Calculated properties

* Zn3PdLa2 in Pmm2: DFT (r2SCAN) modulus of rigidity 17.3 GPa, Young modulus 47.6 GPa, Poisson's ratio 0.38, calculated density 7.07 g/cc, incompressibility K 60.7 GPa, universal anisotropy index A^U 0.44
* PtV2 in Fmmm: DFT (r2SCAN) L* value 82, CIELAB a* 0.00, CIELAB yellow-blue coordinate b* 0.00, C* 0.00